First-principles data

DFT (r2SCAN) predicts that CuAl2-type FeGe2 has a volume of the unit cell of 172.0 Å³ and a number of formula units Z of 4.

MACE-MPA-0 (machine-learned potential) predicts that rock salt ZnTe (Fm-3m) has a unit-cell volume (Z = 4) of 191.2 Å³.

DFT (r2SCAN) predicts that tetragonal HfTaSi (I4/mmm) has a unit cell volume (12 atoms) of 212.5 Å³.

hybrid DFT (HSE06) predicts that orthorhombic LaYO2(C2O4) (Fmm2) has a conventional cell volume of 550.0 Å³ and a number of atoms in the cell of 40.

PBE+U gives CrNiO3 (R-3) a volume of the unit cell (hexagonal axes, 30 atoms) of 299.4 Å³ and a volume per atom of 9.980 Å³.

SevenNet-l3i5 (machine-learned potential) gives tetragonal Cd2SnSiSb4 (I-4) a conventional cell volume (16 atoms) of 544.4 Å³.

DFT (r2SCAN) predicts that monoclinic Al3As2Sb (Pm) has a cell volume V of 299.2 Å³ and a number of atoms in the cell of 12.

DFT-PBE gives orthorhombic MgLiP (Pnma) a unit cell volume of 190.5 Å³ and a number of atoms in the cell of 12.